When CdZn3S3Se [Pmm2, No. 25] is calculated with r2SCAN, the reciprocal of the direction-averaged inverse hole effective mass is 0.372 m_e. When YTeF [Cmcm, No. 63] is calculated with PBEsol, the reciprocal of the direction-averaged inverse hole effective mass is 0.402 m_e, the Voigt–Reuss–Hill shear modulus is 23.91 GPa, the Hill Young's modulus EH is 61.52 GPa, the highest Γ-point phonon frequency of the simulation cell is 431.4 cm-1, the Hill-averaged Poisson ratio is 0.287 and the longitudinal sound velocity vl (polycrystalline) is 3.837 km/s. When Hf3TiO8 [R-3m, No. 166] (under 15 GPa) is calculated with PBEsol, the reciprocal of the direction-averaged inverse hole effective mass is 0.732 m_e. We ran TASK on ScInS2 [R-3m, No. 166] and found that its reciprocal of the direction-averaged inverse hole effective mass is 0.324 m_e. We ran TASK on BaSrCa2P2O [I4mm, No. 107] and found that its reciprocal of the direction-averaged inverse hole effective mass is 0.446 m_e. We ran r2SCAN+D3(BJ) on SiGe3S8 [I-42m, No. 121] and found that its reciprocal of the direction-averaged inverse hole effective mass is 1.000 m_e, its highest Γ-point phonon frequency of the simulation cell is 581.8 cm-1 and its enthalpy of mixing ΔH_mix from the P42/nmc end members GeS2 and SiS2 is -0.436 meV per atom. When Au2SnS2Se [Cmc2_1, No. 36] is calculated with PBEsol+U, the reciprocal of the direction-averaged inverse hole effective mass is 1.030 m_e. We ran GLLB-SC on BaSr2Bi2 [P-3m1, No. 164] and found that its reciprocal of the direction-averaged inverse hole effective mass is 0.405 m_e. We ran TASK on CB4Cl6O [R3m, No. 160] (remark: doubtful) and found that its reciprocal of the direction-averaged inverse hole effective mass is 6.817 m_e. We ran rVV10 on carbon dioxide (CO2) [C2/c, No. 15] (under 6 GPa) and found that its reciprocal of the direction-averaged inverse hole effective mass is 2.439 m_e. We ran HSE06 on Cs2NaCoC6N6 [Fm-3m] (+3.6% biaxial strain in the (001) plane) (remark: doubtful) and found that its reciprocal of the direction-averaged inverse hole effective mass is 5.099 m_e. We ran r2SCAN on SnB2TiSe6 [R-3, No. 148] and found that its reciprocal of the direction-averaged inverse hole effective mass is 0.371 m_e. We ran r2SCAN on BeCaSSe [P3m1] and found that its reciprocal of the direction-averaged inverse hole effective mass is 1.213 m_e. We ran r2SCAN on TlAgS [P4/nmm, No. 129] and found that its reciprocal of the direction-averaged inverse hole effective mass is 0.681 m_e and its optical transition energy (median) is 3.580 eV. When α-perfluoromethane [C2/c, No. 15] is calculated with HSE06+D3 (remark: doubtful), the reciprocal of the direction-averaged inverse hole effective mass is 9.291 m_e. When C4H9N5 [C2/c] (-1% biaxial strain in the (001) plane) is calculated with optB88-vdW, the reciprocal of the direction-averaged inverse hole effective mass is 3.528 m_e, the strain energy Es is 0.229 meV per atom and the half-trace of the in-plane stress tensor (compression negative) is -0.452 GPa.